Formula; Space group; Case; Method; Remark; Result
YCrSi; No. 129; -; r2SCAN+SOC; "not the ground state; doubtful"; density of states within about 0.2 eV of the Fermi level 1.110 states/eV per atom
Sc4CoCu3 (110); No. 123; 4.5 Å film; PBEsol; -; "density of states within about 0.2 eV of the Fermi level 0.927 states/eV per atom; largest spin moment on one atom 0.000 μB"
Hf2Co6B; No. 225; -; r2SCAN; -; "density of states within about 0.2 eV of the Fermi level 0.287 states/eV per atom; spin polarisation near the Fermi level -84.49 %; largest spin moment on one atom 0.714 μB"
Ti5Sn (100); No. 65; 6.0 Å film; HSE06; -; density of states within about 0.2 eV of the Fermi level 0.760 states/eV per atom
Nb2S; No. 129; +3% uniaxial strain along [110], other dimensions held; HSEsol; -; density of states within about 0.2 eV of the Fermi level 0.485 states/eV per atom
Sr2Sc; I4/mmm; -; LDA; doubtful; "density of states within about 0.2 eV of the Fermi level 1.750 states/eV per atom; Drude plasma energy (mean over directions) 1.860 eV; Drude plasma energy (in the basal plane) 1.989 eV; Drude plasma energy (along c) 1.571 eV"
Hf2Sn2O; No. 123; -; AM05; -; density of states within about 0.2 eV of the Fermi level 0.414 states/eV per atom
Mo2Nb2CN3; No. 25; -; MGGAC; -; density of states within about 0.2 eV of the Fermi level 0.276 states/eV per atom
ScAgGa; P-6m2; -; vdW-DF2; -; "density of states within about 0.2 eV of the Fermi level 0.829 states/eV per atom; mean Fermi velocity 3.852 10⁵ m/s"
Ge3Se4; No. 12; -; PBEsol; -; density of states within about 0.2 eV of the Fermi level 0.345 states/eV per atom
PtB (platinum monoboride); No. 129; -; PBEsol; -; "density of states within about 0.2 eV of the Fermi level 0.400 states/eV per atom; Drude plasma energy (mean over directions) 6.569 eV; Drude plasma energy (in the basal plane) 7.285 eV; Drude plasma energy (along c) 4.827 eV; resistivity times mean free path, ρλ (mean over directions) 8.541 10⁻¹⁶ Ω m²; resistivity times mean free path, ρλ (in the basal plane) 7.245 10⁻¹⁶ Ω m²"
Fe5CoNi2; No. 139; +1% biaxial strain in the (001) plane; r2SCAN; -; "density of states within about 0.2 eV of the Fermi level 0.566 states/eV per atom; spin polarisation near the Fermi level -53.89 %; largest spin moment on one atom 2.845 μB"
MgZr2Ta; No. 65; -; PBEsol; -; "density of states within about 0.2 eV of the Fermi level 0.985 states/eV per atom; mean Fermi velocity 2.953 10⁵ m/s; shear modulus (Hill average) 34.75 GPa; Young's modulus (Hill average) 91.97 GPa; Drude plasma energy (mean over directions) 4.122 eV; resistivity times mean free path, ρλ (mean over directions) 12.81 10⁻¹⁶ Ω m²"
Ba2Cu3Se2O2; No. 139; -; vdW-DF2; -; density of states within about 0.2 eV of the Fermi level 0.248 states/eV per atom
Cr6InP; No. 200; -; vdW-DF-cx; -; density of states within about 0.2 eV of the Fermi level 0.762 states/eV per atom
PdAu2InSb2; No. 115; -; TPSS; -; density of states within about 0.2 eV of the Fermi level 0.475 states/eV per atom